{"formula": "Ba₂CuO₂F₂", "sg": "I4/mmm, tetragonal", "case": "[110]–[001] shear strain: +3.6%", "xc": "WC", "electronic DOS in a window of about ±0.2 eV centered on the Fermi energy [states/eV per atom]": 0.109, "total energy per atom referenced to zero strain [meV/atom]": 1.678, "τ_shear [GPa]": 0.957}